We ran r²SCAN+rVV10 on tetragonal PdVO$_{4}$ (space group I4$_{1}$md, no. 109) and found that its unit cell volume is 243.8 Å³, its number of atoms in the cell is 24 and its volume per atom is 10.16 Å³.
When monoclinic Y$_{5}$Te$_{7}$ (space group C2/m, no. 12) is calculated with r²SCAN+rVV10, the unit cell volume is 764.4 Å³, the number of atoms in the cell is 24 and the volume per atom is 31.85 Å³.
When Pb3ZnS2Te2 (space group P3m1) is calculated with PBEsol, the unit cell volume is 275.6 Å³ and the number of formula units Z is 1.
We ran PET-OMat-S (machine-learned potential) on Ru4IrPtNi2Al8 (space group Fmm2) and found that its unit cell volume (Z = 4) is 853.8 Å³.
We ran AM05 on cubic Sr$_{2}$BiTaO$_{6}$ (space group Fm$\bar{3}$m, no. 225) and found that its unit cell volume is 620.4 Å³ and its number of formula units Z is 4.
We ran LDA on monoclinic CaC$_{2}$-III and found that its unit cell volume (12 atoms) is 180.2 Å³.
When tetragonal CaGa$_{2}$Te$_{4}$ (space group I422, no. 97) is calculated with r²SCAN+rVV10, the unit cell volume (Z = 2) is 432.6 Å³.
When monoclinic HfTiSnSe$_{6}$ (space group Cm, no. 8) is calculated with HSE06+D3, the unit cell volume is 451.9 Å³ and the number of atoms in the cell is 18.
When cubic Hg$_{4}$Se$_{3}$S (space group P$\bar{4}$3m, no. 215) is calculated with PBEsol, the unit cell volume is 224.9 Å³, the number of formula units Z is 1 and the volume per atom is 28.11 Å³.
We ran AM05 on cubic Pb$_{2}$FeWO$_{6}$ (space group Fm$\bar{3}$m, no. 225) and found that its unit cell volume (Z = 4) is 503.8 Å³.
We ran PBEsol on tetragonal Y$_{2}$CoGa$_{8}$ (space group P4/mmm, no. 123) and found that its unit cell volume is 190.9 Å³, its number of formula units Z is 1 and its volume per atom is 17.36 Å³.
When hexagonal Ti$_{4}$ZnC$_{2}$S (space group P$\bar{6}$m2, no. 187) is calculated with r²SCAN+SOC, the unit cell volume is 105.0 Å³ and the number of formula units Z is 1.
We ran PET-OMat-S (machine-learned potential) on rhombohedral ordered Sn$_{1.5}$Ge$_{1.5}$N$_{4}$ (space group R3, no. 146) and found that its unit cell volume (hexagonal axes, 42 atoms) is 570.2 Å³.
When monoclinic Co$_{3}$Ni (space group C2/m, no. 12) is calculated with EAM (force field), the unit cell volume (Z = 2) is 88.80 Å³.
We ran WC on tetragonal Ba$_{4}$Rh$_{2}$Au$_{2}$CN (space group I4/mmm, no. 139) and found that its unit cell volume is 492.4 Å³ and its number of atoms in the cell is 20.
When monoclinic BiIn$_{5}$S$_{2}$Te$_{7}$ (space group Cm, no. 8) is calculated with rVV10, the unit cell volume is 954.0 Å³ and the number of formula units Z is 2.
We ran r2SCAN on cubic Ba$_{6}$HfO$_{8}$ (space group Fm$\bar{3}$m, no. 225) and found that its unit cell volume is 1246 Å³ and its number of atoms in the cell is 60.
We ran r²SCAN+rVV10 on tetragonal Sr$_{2}$PtBiN (space group P4/mmm, no. 123) and found that its unit cell volume is 123.6 Å³, its number of formula units Z is 1 and its volume per atom is 24.72 Å³.
When tetragonal MoRu$_{2}$RhAl$_{2}$ (space group P4mm, no. 99) is calculated with PBEsol, the unit cell volume is 81.23 Å³ and the number of formula units Z is 1.
When VWS4 (space group #38) is calculated with BEEF-vdW, the unit cell volume (12 atoms) is 232.9 Å³.
When Na2CuP2O7 (space group P21/c) is calculated with r2SCAN, the unit cell volume (48 atoms) is 601.9 Å³.
We ran r2SCAN on CdSe3I2 (space group P-1) and found that its unit cell volume is 436.9 Å³ and its number of atoms in the cell is 12.
We ran LDA on tetragonal GaP (space group P4$_{2}$/mnm, no. 136) and found that its unit cell volume is 169.4 Å³, its number of atoms in the cell is 8 and its volume per atom is 21.18 Å³.
We ran vdW-DF on tetragonal Zn$_{2}$SiO$_{4}$ (space group I$\bar{4}$2m, no. 121) and found that its unit cell volume is 182.3 Å³ and its number of formula units Z is 2.
We ran MS2 on MnGa4 (space group Im-3m) and found that its unit cell volume (10 atoms) is 169.6 Å³.
When TaTi2Si6 (space group C222) is calculated with MACE-MPA-0 (machine-learned potential), the unit cell volume (Z = 2) is 255.0 Å³.
When MnFeNi8 (space group P4/m) is calculated with r2SCAN, the unit cell volume is 109.5 Å³, the number of atoms in the cell is 10 and the volume per atom is 10.95 Å³.
When monoclinic KCN (space group Cc, no. 9) is calculated with r2SCAN, the unit cell volume is 270.2 Å³, the number of atoms in the cell is 12 and the volume per atom is 22.52 Å³.
When rhombohedral RbScS$_{2}$ (space group R$\bar{3}$m, no. 166) is calculated with PET-OMAD-S (machine-learned potential), the unit cell volume (hexagonal axes) is 281.9 Å³ and the number of formula units Z is 3.
When trigonal BaCd$_{2}$P$_{2}$ (space group P$\bar{3}$m1, no. 164) is calculated with PBEsol, the unit cell volume is 124.1 Å³, the number of formula units Z is 1 and the volume per atom is 24.81 Å³.
We ran PBEsol on AuAlS2 (space group I4/mcm) and found that its unit cell volume is 299.3 Å³ and its number of formula units Z is 4.
When monoclinic IrRu$_{3}$ (space group C2/m, no. 12) is calculated with r2SCAN, the unit cell volume (8 atoms) is 110.1 Å³ and the volume per atom is 13.77 Å³.